monoclinic Ga$_{2}$Se$_{3}$
functional: vdW-DF-cx
volume of the unit cell (Z = 4): 490.2 Å³

SnSi2 (space group I41/amd)
functional: r2SCAN meta-GGA
unit-cell volume (12 atoms): 295.1 Å³

Pt$_{3}$Fe (space group I4/mmm)
functional: MEAM (force field)
unit cell volume (8 atoms): 113.8 Å³

VCu$_{4}$O$_{4}$ (space group I$\bar{4}$m2)
functional: r2SCAN+U
unit cell volume (Z = 2): 271.4 Å³